DFT results

r2SCAN + SOC gives p-type transport in Ho2O2CN2 (No. 164) a S (900 K, doping 1e+18 cm⁻³) of 837 μV K⁻¹, a S (900 K, doping 1e+19 cm⁻³) of 639 μV K⁻¹, a S (900 K, doping 1e+20 cm⁻³) of 441 μV K⁻¹ and a S (900 K, doping 1e+21 cm⁻³) of 244 μV K⁻¹.

DFT-r2SCAN gives AlFeHf (No. 38) a G of 87 GPa and an elastic modulus of 215 GPa.

DFT-r2SCAN gives a (0001)-oriented surface of Ni4Co4Fe (No. 164) an E_surf of 1.96 J/m2.

r2SCANh predicts that zinc diarsenide (ZnAs2) (No. 33) (remark: without LO-TO splitting) has a highest phonon wavenumber at q = 0 (without LO–TO splitting) of 277 cm-1.

DFT-r2SCAN gives Ti9GaAl2 (P4/mmm) a shortest Ti–Ga bond length of 2.84 angstrom, a shortest Ti–Ti bond length of 2.84 angstrom and a shortest Ti–Al bond length of 2.86 angstrom.

r2SCAN+rVV10 gives ErW(CN)8·4H2O (No. 129) (remark: 4f levels left out) a calculated VBM–CBM gap of 1.17 eV.

r2SCAN with HSE06 band edges gives Sn on Cu's site in stannite Cu2CdSnSe4 (I-42m) (remark: further charges may be stable) a zero-phonon line for hole capture in charge state +1 of 0.34 eV, a relaxation energy E_rel (hole capture, initial charge +1) of 0.14 eV, a mean phonon energy of the q → q + 1 hole-capture transition with q = +1 of 15 meV, a lower limit of the Huang-Rhys parameter for hole capture at q = +1 of 9.5, a crossing-point barrier for nonradiative multiphonon hole capture by the center in charge state +1 of 0.08 eV and a free-to-bound emission peak (radiative hole capture, initial q = +1) of 0.21 eV.

a photodiode's simulation (drift-diffusion, with HSE06's gap and AMSET on r2SCAN's bands) predicts that SnGa2MgAs4 (No. 82) (wavelength: 670, thickness: 2500, diameter: 30, bias: 5, gap: HSE06, bands: semilocal) has a bandwidth (BW) as a photodiode of 33.41 GHz, a quantum efficiency η at λ = 670 nm of 100 %, a bandwidth × quantum efficiency of 33.41 GHz and a J_sat of 3106.9 A/cm².

DFT-r2SCAN predicts that PtIrBa6 (No. 148) has a stiffness matrix element C15 of -0.7 GPa.

HISS predicts that TaMgN2 (No. 166) (remark: without LO-TO splitting) has a highest phonon wavenumber at q = 0 (without LO–TO splitting) of 737 cm-1.

DFT (LDA) gives Zr2HfO6 (No. 8) (remark: doubtful) a harmonic mean of the directional hole effective masses of 1.899 mₑ.

r2SCAN+rVV10 gives BiC3N3H6S6 (No. 2) an electric field gradient V_zz at Bi of 4.13 ×10²¹ V/m², an electric field gradient asymmetry η at the bismuth nucleus of 0.81, an abs(C_Q) for Bi of 42.1 MHz and a frequency of the uppermost Bi NQR line of 6.64 MHz.

r2SCAN + SOC predicts that SrCaTeSe (R3m) has a S_a (undoped, 900 K) of -271 μV K⁻¹ and an intrinsic Seebeck coefficient along the c axis at 900 K of -652 μV K⁻¹.

DFT-r2SCAN predicts that HfTl2Te3O12 (No. 166) has a Tl 6s electron count per atom (filled states) of 1.9, a mean energy of the filled thallium 6s states measured from the valence band edge of -2.45 eV, a Tl 6p electron count per atom (filled states) of 0.4, a mean energy of the filled thallium 6p states measured from the valence band edge of -2.44 eV, a Hf 5d electron count per atom (filled states) of 1.7 and a mean energy of the filled hafnium 5d states measured from the valence band edge of -3.16 eV.

DFT-r2SCAN predicts that an AlTi/Al2O3 stack (remark: a learned potential made the glass; this method failed a lab check: effective work function on HfO₂) has an effective work function of the metal on the dielectric of 3.76 eV.

r2SCAN+rVV10 shifted to the HSE06 gap predicts that CaSr2AsN (No. 123) has a long-wavelength index of refraction of 2.74, an ion-clamped dielectric constant of 7.52, a real part of the complex refractive index at 589 nm of 3.22, a double refraction at long wavelengths of 0.165, a birefringence at 589 nm of 0.095 and a photon energy at which the direct absorption coefficient reaches 1 μm⁻¹ of 1.00 eV.